First-principles data

[DFT (LDA)] Heusler Co2FeSi: net magnetic moment = 4.85 μB per formula unit